Computed values

## trigonal W₂SiSe₄S₂ (P3̄m1, no. 164)
r²SCAN+rVV10 results
volume of the unit cell (Z = 1): 178.4 Å³

## triclinic Si₃Ge₅ (P1, no. 1)
GFN1-xTB (tight binding) results
unit cell volume: 172.7 Å³
number of formula units Z: 1

## LiSbSCl2 (Cmcm)
r²SCAN+rVV10 results
unit cell volume (Z = 4): 434.8 Å³

## orthorhombic columbium carbide (Cmcm, no. 63)
HSEsol results
conventional cell volume: 95.47 Å³
number of atoms in the cell: 8

## Sr2CuScO3Se (P4/nmm)
r2SCAN meta-GGA results
cell volume (Z = 2): 260.3 Å³

## monoclinic SrIn₂I₈ (C2, no. 5)
r²SCAN+rVV10 results
unit cell volume (Z = 2): 984.1 Å³

## triclinic Ta₉S₈ (P1, no. 1)
r2SCAN meta-GGA results
unit cell volume: 304.8 Å³
number of atoms in the cell: 17

## rhombohedral RhCo (R3̄m, no. 166)
DFT (PBE) results
volume of the conventional unit cell (hexagonal axes, Z = 3): 76.79 Å³
volume per atom: 12.80 Å³

## rhombohedral ScInN₂ (R3m, no. 160)
DFT (PBE) results
unit cell volume (hexagonal axes): 182.7 Å³
number of formula units Z: 3
volume per atom: 15.22 Å³

## triclinic Mo₉Ge (P1̄, no. 2)
r2SCAN meta-GGA results
volume of the conventional unit cell (20 atoms): 309.6 Å³
volume per atom: 15.48 Å³

## orthorhombic AgAuGa₂Se₄ (Aem2, no. 39)
PET-MAD-S 1.6 (machine-learned potential) results
unit-cell volume (Z = 4): 800.6 Å³
volume per atom: 25.02 Å³

## tetragonal Sc₄MoN₄ (I4/m, no. 87)
r2SCAN meta-GGA results
unit cell volume: 220.1 Å³
number of atoms in the cell: 18

## rhombohedral HfNb₂CrC₄ (R3m, no. 160)
DFT (PBEsol) results
unit cell volume (hexagonal axes, 24 atoms): 255.3 Å³

## tetragonal titanium trialuminide (I4/mmm, no. 139)
r2SCAN meta-GGA results
cell volume: 499.2 Å³
number of formula units Z: 8

## orthorhombic HfAuAl (Pnma, no. 62)
r2SCAN meta-GGA results
cell volume V: 215.6 Å³
number of atoms in the cell: 12

## orthorhombic LiCaBi (Pnma, no. 62)
DFT (PBE) results
unit cell volume: 316.7 Å³
number of formula units Z: 4
volume per atom: 26.39 Å³

## rhombohedral CdZn₆S₇ (R3m, no. 160)
Stillinger-Weber (force field) results
volume of the unit cell (hexagonal axes, Z = 3): 858.9 Å³

## rhombohedral Ba₂Ir₃Cd (R3̄m, no. 166)
r2SCAN meta-GGA results
unit cell volume (hexagonal axes): 388.4 Å³
number of atoms in the cell: 18

## monoclinic CsVTcO₅ (P2₁/m, no. 11)
r²SCAN+U results
unit cell volume: 242.2 Å³
number of atoms in the cell: 16

## orthorhombic Hf₂ZrGeO₈ (Amm2, no. 38)
DFT (PBE) results
volume of the unit cell: 269.5 Å³
number of formula units Z: 2

## orthorhombic TaNb₃C₂ (Pmn2₁, no. 31)
PET-MAD-S 1.6 (machine-learned potential) results
unit cell volume: 168.2 Å³
number of formula units Z: 2

## cubic Sc₄H₇ (P4̄3m, no. 215)
r2SCAN meta-GGA results
unit-cell volume: 107.9 Å³
number of atoms in the cell: 11
volume per atom: 9.810 Å³

## monoclinic Y₄ZnPSe₂ (P2/m, no. 10)
r2SCAN meta-GGA results
volume of the conventional unit cell: 191.9 Å³
number of formula units Z: 1

## hexagonal-diamond germanium (P6₃/mmc, no. 194)
DFT (PBE) results
cell volume (4 atoms): 95.43 Å³
volume per atom: 23.86 Å³